Calculations on WCu₄O₅ (space group I-4) with r2SCAN+U yield a bulk modulus of 22 GPa.
Calculations on Ti6Al2N (space group P-3m1) with r²SCAN yield a normalized volume derivative of the magnetic moment, (V/M)(dM/dV) of 1.86 and a hydrostatic bulk modulus of 136 GPa.
With r2SCAN+rVV10 with HSE06 band edges, we obtain for the orthorhombic NdRhO₃(100)/tetragonal CuInS₂(110) heterointerface (remark: 4f levels left out) a hole barrier from the film into the substrate of -0.213 eV and an electron barrier from the substrate into the film of 0.861 eV.
With r2SCAN+U, we obtain for ZnTiW(PO4)3 (space group R3c) a c-axis electron effective mass of 43 m_e.
Calculations on Y₃SbAsSe (space group C2) with r²SCAN yield a crystallographic density D_x of 5.731 g/cm³, a mean nearest-neighbor separation of 2.921 Å, a mean separation ⟨d⟩ between antimony and its 6 closest neighbors of 3.017 Å and a mean separation ⟨d⟩ between arsenic and its 6 closest neighbors of 2.915 Å.
Calculations on Nb₂Li₆O₇ (space group P-1) with r²SCAN yield a volume per atom of 9.8 Å³/atom.
Calculations on InPt₃Ca₃ (space group Cmcm) with r²SCAN yield a width of the energy range where the principal components of Re ε differ in sign of 0.00 eV and an average imaginary part of the interband relative permittivity (800–2500 nm) of 33.
With r²SCAN, we obtain for CuRhCaSi₂ (space group I-4m2) a volume-normalized absorption cross section of a small nanosphere in water (400–700 nm) of 29 μm²/μm³ and a volume-normalized absorption cross section of a small nanosphere in water (700–1350 nm) of 5.0 μm²/μm³.
With r²SCAN, we obtain for Zn₂MgTe₃ (space group Cc) a n_b of 2.588, a refractive index with the optical electric field at polar angle 69° from the z-axis and azimuthal angle 0° from the x-axis of 2.590 and a refractive index with the optical electric field at polar angle 21° from the z-axis and azimuthal angle 180° from the x-axis of 2.599.
With HSE06, we obtain for the Sn-vacancy pair (Sn_Ge–V_Ge) in zinc blende Si₀.₅Ge₀.₅ (modeled as an ordered alloy) (remark: Sn_Ge–v_Ge(-1) can rearrange into a lower defect; Sn_Ge(0) can rearrange into a lower defect; v_Ge(-1) can rearrange into a lower defect) a pairing energy for Sn_Ge⁰ + V_Ge⁻ ⇌ (Sn_Ge–V_Ge)⁻ (energy released on pairing) of 0.43 eV.
When Mg2Ge (Fm-3m) is measured, the smallest direct gap is 1.64 eV. With PBE0, we obtain for antifluorite magnesium germanide (space group Fm-3m) (at the r²SCAN equilibrium geometry) a calculated E_g (direct) of 2.33 eV.
With PBEsol, we obtain for In₂BP₃ (space group I-4m2) ((001)-plane biaxial strain: -2.4%) a lowest zone-center optical phonon frequency (negative if imaginary) of 46.07 cm⁻¹.
Calculations on electron carriers in KC₃O₄N₃ (space group C2/m) with r2SCAN with spin–orbit coupling (remark: The undoped crystal's own electrons and holes change the coefficient by 10 μV/K or more up to 10¹⁸ per cm³ at 900 K, and the second set's often at heavier doping and lower temperature too. Those values hang on the gap, and on giving electrons and holes the same relaxation time. r2SCAN usually makes a gap too narrow. HSE06 gives these bands a gap of 1.61 eV) yield a Seebeck coefficient at 900 K and a carrier concentration of 1e+18 cm⁻³ of -565 μV/K, a Seebeck coefficient at 900 K and a carrier concentration of 1e+19 cm⁻³ of -518 μV/K, a Seebeck coefficient at 900 K and a carrier concentration of 1e+20 cm⁻³ of -322 μV/K and a Seebeck coefficient at 900 K and a carrier concentration of 1e+21 cm⁻³ of -127 μV/K.
With HSE06, we obtain for Y4MnSe7 (space group Cm) a calculated E_g (direct) of 1.76 eV.
Calculations on the aragonite-type LaBO₃(100)/orthorhombic Sr₂Si(001) heterointerface with r2SCAN+rVV10 with HSE06 band edges yield a hole barrier from the film into the substrate of -4.43 eV and an electron barrier from the substrate into the film of 1.51 eV.
With r2SCAN+rVV10, we obtain for SrBa₂Sb₂ (space group P2₁/c) an average QTAIM atomic volume of Ba of 33.7 Å³, an average QTAIM atomic volume of Sr of 22.7 Å³ and an average QTAIM atomic volume of Sb of 64.0 Å³.
With r²SCAN, we obtain for BiCdCs₃Te (space group Pmc2₁) a magnetization M of 0.00 μB/atom.
With r2SCAN with spin–orbit coupling, we obtain for CuHg2GaSe4 (space group I-42m) (remark: The undoped crystal's own electrons and holes change the coefficient by 10 μV/K or more up to 10¹⁹ per cm³ at 300 K, up to 10²⁰ at 600 K and up to 10²⁰ at 900 K, and the second set's often at heavier doping and lower temperature too. Those values, of which some even have their sign reversed, hang on the gap, and on giving electrons and holes the same relaxation time. r2SCAN can close a real gap) an a-axis electrical conductivity per relaxation time σ/τ of the undoped material at 300 K of 0.76 ×10¹⁸ per Ω m s, an a-axis electrical conductivity per relaxation time σ/τ of the undoped material at 600 K of 2.0 ×10¹⁸ per Ω m s, an a-axis electrical conductivity per relaxation time σ/τ of the undoped material at 900 K of 3.7 ×10¹⁸ per Ω m s, an undoped electrical conductivity over relaxation time along the c axis at 300 K of 0.48 ×10¹⁸ per Ω m s, an undoped electrical conductivity over relaxation time along the c axis at 600 K of 1.5 ×10¹⁸ per Ω m s and an undoped electrical conductivity over relaxation time along the c axis at 900 K of 3.0 ×10¹⁸ per Ω m s.
Calculations on Pt₂MgY (space group P4/mmm) with r²SCAN yield a volume per atom of 18.6 Å³/atom.
Calculations on Sc3BiSe2 (space group Immm) with PET-OMAD-S (machine-learned potential) (remark: without LO-TO splitting) yield a highest phonon wavenumber at q = 0 (without LO–TO splitting) of 270 cm⁻¹.
With r2SCAN+rVV10, we obtain for LaC (space group C2/m) a nearest-neighbour spacing d(C–C) of 1.35 Å and a first-neighbor distance r(La–C) of 2.46 Å.
With MACE-MPA-0 (machine-learned potential), we obtain for Ca4Ni (space group Pm-3m) a shear modulus (VRH average) of 13.10 GPa, an aggregate Young's modulus Y (VRH) of 33.05 GPa, an elastic constant C11 of 42.92 GPa, an elastic constant C12 of 13.21 GPa, an elastic constant C44 of 12.04 GPa and a Hill-averaged Poisson ratio of 0.262.
Calculations on Rb2CrCl4 (space group I4/mmm) with r2SCAN+U+rVV10 yield a transport spin polarization P_t of 100 %.
Calculations on TiN(001) deposited on Pt₂Si(101) with r2SCAN+rVV10 yield a W_sep of 1.88 J m⁻², a work of adhesion W_ad (at most 2γ_metal) of 1.88 J m⁻², an angle of contact of 87 deg and an interface spacing of 2.18 Å.
With r²SCAN, we obtain for Ru₂YLaSi₄ (space group Pm) a perceptual lightness L* of 72, a CIELAB a* of -1, a b* (CIELAB color) of 1 and a CIELAB chroma C* of 1.
With HSE06, we obtain for BaCuCmS3 (space group Cmcm) a calculated E_g (direct) of 2.35 eV and a calculated E_g (with SOC) of 2.09 eV.
With r2SCAN and r2SCAN+rVV10, we obtain for C2H5KN3O3PS2 (space group P-1) a highest polar LO phonon frequency of 3500 cm⁻¹.
Calculations on La3Ag2Al7 (space group R-3m) with r²SCAN yield a perceptual lightness L* of 83, a CIELAB a* of -1, a b* (CIELAB color) of 2 and a CIELAB chroma C* of 2.
Calculations on In₃IrSr₃Ge₂ (space group P-62m) with r²SCAN yield a magnitude of e²qQ/h at the In site of 190 MHz, an In NQR frequency ν_NQR (highest line) of 31.4 MHz, a V_zz at the Ge nucleus of -17.7 ×10²¹ V/m², a η of the EFG at Ge of 0.00, a magnitude of e²qQ/h at the Ge site of 83.8 MHz and a Ge NQR frequency ν_NQR (highest line) of 14.0 MHz.
Calculations on Cu₄Ca₃Si₄ (space group Immm) with r²SCAN yield a rigidity modulus of 44 GPa and an elastic modulus (E) of 113 GPa.
With r²SCAN, we obtain for ZrY₂N₃ (space group C2/m) a magnetization M of 0.00 μB/atom.
Calculations on Cu₇Si (space group Fm-3m) with MACE-MPA-0 (machine-learned potential) yield a lowest zone-center optical phonon frequency (negative if imaginary) of 86.21 cm⁻¹.